Computed values

DFT-LDA gives Rb2TeI6 [Fm-3m] a conventional cell volume of 1428 Å³ and a number of atoms in the cell of 36.

HSE06 hybrid DFT gives BeZn3Se2STe [Cm] a volume of the conventional unit cell of 353.0 Å³ and a number of atoms in the cell of 16.